{"formula": "NiGaCm3S7", "sg": "P63, hexagonal", "xc": "r²SCAN", "calculated Eg [eV]": 1.59}
{"formula": "Ba3In2Al3", "sg": "P63/mmc, hexagonal", "xc": "r²SCAN", "Ba-5d N(EF) per eV per Ba atom": 0.40, "In-5s N(EF) per eV per In atom": 0.025, "In-5p N(EF) per eV per In atom": 0.47, "Al-3p N(EF) per eV per Al atom": 0.26}
{"formula": "YZr5O12", "sg": "P1, triclinic", "xc": "r²SCAN", "calculated Eg [eV]": 0.99}
{"formula": "bismuth tetratitanate", "sg": "C2/c, monoclinic", "case": "F_O, site (0.18, 0.26, 0.72), multiplicity 8, Wyckoff letter f", "xc": "r²SCAN with HSE06 band edges", "remark": "further charges may be stable", "transition level ε(+1/0) measured from the VBM [eV]": 3.54, "transition level ε(+1/0) measured down from the CBM [eV]": 0.06}
{"formula": "RbCaSbBr6", "sg": "P312, trigonal", "xc": "HSE", "C33 [GPa]": 10.39, "C44 [GPa]": 4.55, "ν_VRH": 0.323, "longitudinal sound speed in the polycrystalline material [km/s]": 2.247, "transverse acoustic velocity vT in polycrystalline form [km/s]": 1.149, "Debye temperature (elastic) [K]": 111.7}
{"formula": "Ti8MoC6Sb2", "sg": "Cm, monoclinic", "xc": "r²SCAN", "D_calc [g/cc]": 5.75, "E_hull (compound itself excluded from the hull) [meV/atom]": 22, "atomization energy per atom [eV per atom]": 6.33, "Fermi-level density of states [per eV per atom]": 0.43}
{"formula": "Hf2Pt", "sg": "I4/mmm, tetragonal", "xc": "r²SCAN", "plasma energy ħω_p [eV]": 5.32, "rms band velocity at the Fermi level [×10⁵ m/s]": 6.73, "product of resistivity and mean free path [×10⁻¹⁶ Ω m²]": 11.9, "lowest Drude plasma frequency [eV]": 5.22, "largest intraband plasma frequency [eV]": 5.37, "electrical resistivity times electron mean free path (ρ·λ) for transport along the best axis [×10⁻¹⁶ Ω m²]": 11.7}
{"formula": "ordered Cu2HgSi0.5Ge0.5S4", "sg": "Pm, monoclinic", "xc": "vdW-DF3-opt2", "remark": "doubtful: it includes the strain energy of another functional's geometry", "ΔH_mix relative to Cu2HgSiS4 (Pmn21) and Cu2HgGeS4 (Pmn21) [meV/atom]": 0.739}
{"formula": "ordered Hf0.5Ti0.5S3", "sg": "Pm, monoclinic", "xc": "r²SCAN+rVV10", "Ti NQCC (absolute value) [MHz]": 4.26, "highest ν_NQR(Ti) [MHz]": 0.841}
{"formula": "Ag10Si3S11", "sg": "P-1, triclinic", "case": "Cl_S, most favourable growth environment for this defect, position 2i, (x, y, z) = (0.47, 0.5, 0.16)", "xc": "r²SCAN with HSE06 band edges", "defect formation energy with EF halfway between the VBM and CBM [eV]": 0.89}
{"formula": "YS2", "sg": "P21/c", "xc": "r²SCAN shifted to the HSE06 gap", "long-wavelength index of refraction": 2.86, "high-frequency dielectric constant ε∞": 8.19, "refractive index at 589 nm": 3.18, "double refraction at long wavelengths": 0.461, "birefringence value (Δn) at λ = 589 nm": 0.739, "direct absorption onset at α = 1 μm⁻¹ [eV]": 2.74}
{"formula": "ScAu2Al", "sg": "Fm-3m, cubic", "xc": "r²SCAN+rVV10", "remark": "with spin-orbit coupling", "E_hull (compound itself excluded from the hull) [meV/atom]": 36}
{"formula": "TiSnTaS6", "sg": "R3", "xc": "r²SCAN", "electronic DOS in a window of about ±0.2 eV centered on the Fermi energy [states/eV per atom]": 0.199}
{"formula": "orthorhombic cesium lead bromide", "sg": "Pnma, orthorhombic", "xc": "SCAN", "cell parameter a [angstrom]": 8.423, "lattice parameter b [angstrom]": 11.766, "lattice parameter c [angstrom]": 8.076, "observed": "a = 5.874 Å (perovskite, on the paper's own axes)"}
{"formula": "PdPtGe2", "sg": "Pmn21", "xc": "HSE", "enthalpy of formation [eV per atom]": -0.59}
{"formula": "ordered Cs0.5Rb0.5BF4", "sg": "R-3m, rhombohedral", "xc": "r²SCAN", "mean net atomic charge of Cs from Bader analysis [e]": 0.96, "mean net atomic charge of Rb from Bader analysis [e]": 0.94, "mean net atomic charge of B from Bader analysis [e]": 2.52, "mean net atomic charge of F from Bader analysis [e]": -0.87}